Calculations on AlPd$_{2}$ (space group I4/mmm) with r2SCAN-L yield a calculated electronic band gap of 0.0 eV.

With r2SCAN+rVV10, we obtain for Bi(TeO3)I (space group P21/c) an average Bader volume per Bi atom of 18.4 Å^3, an average Bader volume per Te atom of 20.2 Å^3, an average Bader volume per I atom of 45.4 Å^3 and an average Bader volume per O atom of 13.6 Å^3.

With vdW-DF3-opt2, we obtain for B$_{4}$PAsSb$_{2}$ (space group Amm2) (-0.75% biaxial strain parallel to (010)) a cell volume per atom of 15 Å3/atom.

With r2SCAN, we obtain for SrNiAu11 (space group C2/m) an average Bader charge of Sr of 1.51 e, an average Bader charge of Ni of 0.34 e and an average Bader charge of Au of -0.17 e.

Calculations on In$_{3}$Pt$_{2}$Ca$_{3}$ (space group P-62m) with r2SCAN yield a magnitude of C$_{Q}$(In) of 180 MHz and a highest ν$_{NQR}$(In) of 27.8 MHz.

Calculations on ZrLi$_{2}$N$_{2}$ (space group P-3m1) with G₀W₀@r2SCAN yield a calculated difference between the direct and fundamental G0W0 band gaps without excitonic effects of 0.74 eV.

With phonons alone in PBEsol, with the spins held in order, at 300 K, we obtain for hexagonal NiAgO$_{2}$ (space group P6$_{3}$/mmc) an electron mean free path due to electron-phonon scattering at room temperature of 1.6 nm and a phonon contribution to the electrical resistivity at room temperature of 149.30 μΩ cm.

With r2SCAN, we obtain for ZnTi$_{3}$N (space group Cmcm) a Ti-3d N(E$_{F}$) per eV per Ti atom of 0.95, a Zn-3d N(E$_{F}$) per eV per Zn atom of 0.031 and a N-2p N(E$_{F}$) per eV per N atom of 0.032.

With r2SCAN, we obtain for CuPtY (space group P-6m2) an Y 4d electron count per atom (filled states) of 2.0, an occupied Y 4d band center relative to the Fermi level of -3.04 eV, a Pt 5d electron count per atom (filled states) of 9.1, an occupied Pt 5d band center relative to the Fermi level of -3.46 eV, a Cu 3d electron count per atom (filled states) of 9.7 and an occupied Cu 3d band center relative to the Fermi level of -3.04 eV.

Calculations on MoBiYO$_{6}$ (space group P-31c) with r2SCAN yield an electron band mass of 0.86 m0.

Calculations on a neutral lanthanum vacancy (V$_\text{La}$) in CuLaSi (space group P6$_{3}$/mmc) (La-rich) with r2SCAN yield an unrelaxed defect formation energy of 4.62 eV and a change in total magnetic moment of 0.0 μ_B.

Calculations on CaYCo4Ge4 (space group P4/mmm) with r2SCAN yield a resistivity–mean free path product along the worst axis of 21.0 ×10⁻¹⁶ Ω m².

Experimentally, InP (F-43m) has a band gap of 1.34 eV (zincblende, 300 K, direct). Calculations on zinc-blende InP (space group F-43m) with HSE06 yield a calculated min. direct gap of 1.42 eV.

In experiments on Zn2AsO5H (P-1), the density is 4.67 g/cm³ (paradamite, X-ray density from cell). Calculations on Zn$_{2}$AsO$_{5}$H (space group P-1) with r2SCAN yield a shear modulus G of 31.8 GPa, a modulus of elasticity in tension of 82.5 GPa, a ν of 0.30, a ρ$_{calc}$ of 4.59 g/cm^3, a bulk modulus of 60.3 GPa and an A^U of 1.1.

Calculations on PdNiMg$_{2}$As$_{2}$ (space group Ibam) with r2SCAN yield a resistivity–mean free path product along the worst axis of 36.3 ×10⁻¹⁶ Ω m².

Calculations on Hg$_{2}$Cd$_{2}$Se$_{3}$Te (space group P3m1) with Stillinger-Weber (force field) (remark: without LO-TO splitting) yield a maximum zone-center phonon frequency (no LO-TO splitting) of 246 1/cm.